Calculated properties

Crystal  Functional  Remark  Vth shift [V]  Thickness increment Δt [Å]  Energy per cation relative to the crystalline oxide [eV]
a-SiO2/predominantly crystalline HfO2 with an oxide dipole layer of Ti  r2SCAN  a learned potential made the glass  -0.029  2.487  0.150
amorphous SiO2/largely crystalline HfO2 with a mixed oxide layer of 50% Gd and 50% Yb  r2SCAN  a learned potential made the glass  -0.424  2.588  0.010